DFT results

r2SCAN, quasi-harmonic to first order, at constant pressure, with the electrons' part, if any gives CdAl2S4 (cadmium thioaluminate) (space group Imma) a heat capacity at constant pressure at 300 K by r2SCAN of 151.2 J/(mol K). PBEsol+DMFT gives VNi6In (space group P4/mmm) an electronic heat capacity coefficient γ of 3.632 mJ/(mol K²). DFT (r2SCAN) gives Ti2Ni3Zn (space group P4/mmm) an energy above hull of 70 meV/atom, a cohesive energy of 4.48 eV/atom, a states at Fermi level of 0.87 per eV per atom, an unenhanced Sommerfeld coefficient of 12.24 mJ/(mol K²) and a density of 7.28 g/cm³. DFT (r2SCAN) gives FeNi8Pd3 (space group Pm) an energy above hull of 100 meV/atom, a cohesive energy of 4.48 eV/atom, a states at Fermi level of 0.92 per eV per atom, an unenhanced Sommerfeld coefficient of 25.9 mJ/(mol K²) and a density of 9.82 g/cm³. r2SCAN+U+rVV10 gives RbCuPuBr6 (space group C2/c) an energy above hull of 67 meV/atom, a states at Fermi level of 0.57 per eV per atom, an unenhanced Sommerfeld coefficient of 12.06 mJ/(mol K²), a density of 4.61 g/cm³ and a formation energy with spin-orbit coupling of -1.414 eV/atom. DFT (r2SCAN) gives Np3Si2 (space group P4/mbm) an energy above hull of 0.0 meV/atom, a cohesive energy of 5.00 eV/atom, a states at Fermi level of 0.80 per eV per atom, an unenhanced Sommerfeld coefficient of 9.35 mJ/(mol K²), a density of 10.63 g/cm³ and a formation energy with spin-orbit coupling of -0.458 eV/atom. DFT (r2SCAN) gives HfV4W (space group F-43m) an energy above hull of 26 meV/atom, a cohesive energy of 5.53 eV/atom, a states at Fermi level of 1.70 per eV per atom, an unenhanced Sommerfeld coefficient of 24.00 mJ/(mol K²), a density of 10.45 g/cm³ and a formation energy with spin-orbit coupling of -0.027 eV/atom. DFT (r2SCAN) gives beta-strontium cyanamide (SrCN2) (space group R-3m) an isochoric heat capacity (50 K) of 15.6 J/(mol K), an isochoric heat capacity (100 K) of 38.0 J/(mol K), an isochoric heat capacity (200 K) of 59.6 J/(mol K), an isochoric heat capacity (298 K) of 69.6 J/(mol K), an isochoric heat capacity (600 K) of 84.0 J/(mol K) and an isochoric heat capacity (1000 K) of 92.0 J/(mol K).